First-principles data

[PET-OMat-S (machine-learned potential)] cubic O3SrV [Pm-3m]: unit cell volume (Z = 1) = 59.75 Å³